PBE+D3 gives Ti₄BaO₉ (Pmmn) an electronic permittivity of 5.69.

DFT (r2SCAN) predicts that ThSiO₄ (P2₁/c) has an electronic permittivity of 3.79, an ionic permittivity of 13.7, a refractive index of 1.95, a birefringence of 0.017, a reflectance below the gap of 0.103 and an electronic polarisability of 8.58 Å³ per formula unit. In experiments on it, the refractive index is 1.9 (huttonite (monazite type), single crystal, at 589 nm, mean index, natural mineral).

DFT (r2SCAN) predicts that wurtzite-derived Mg₂PN₃ has an electronic permittivity of 3.97, an ionic permittivity of 5.31, a refractive index of 1.99, a birefringence of 0.028, a reflectance below the gap of 0.110 and an electronic polarisability of 7.69 Å³ per formula unit.

hybrid DFT (HSE06) predicts that ScYBa₂O₅ (Cmc2₁) has an electronic permittivity of 3.73, a refractive index of 1.93, a birefringence of 0.043, a reflectance below the gap of 0.101 and an electronic polarisability of 17.0 Å³ per formula unit.

hybrid DFT (HSE06) predicts that Li2RhF6 (P42/mnm) has an electronic permittivity of 2.58, a refractive index of 1.60, a birefringence of 0.035, a reflectance below the gap of 0.054 and an electronic polarisability of 7.89 Å³ per formula unit.

DFT (r2SCAN) gives BiInNi₂Zr₂ (I-42d) an electronic permittivity of 21.3, an ionic permittivity of 5.65, a refractive index of 4.62, a birefringence of 0.006, a reflectance below the gap of 0.415 and an electronic polarisability of 24.5 Å³ per formula unit.

hybrid DFT (HSE06) gives Ba₂CN₂F₂ (P-3m1) an electronic permittivity of 2.58, a refractive index of 1.61, a birefringence of 0.173, a reflectance below the gap of 0.054 and an electronic polarisability of 11.6 Å³ per formula unit.

DFT (r2SCAN) predicts that cubic perovskite ZnKF₃ has an electronic permittivity of 2.27, an ionic permittivity of 6.07, a refractive index of 1.51, a birefringence of 0.000, a reflectance below the gap of 0.041 and an electronic polarisability of 4.71 Å³ per formula unit. Experimentally, it has an electronic permittivity of 2.34 (cubic perovskite) and a refractive index of 1.53 (at 589 nm).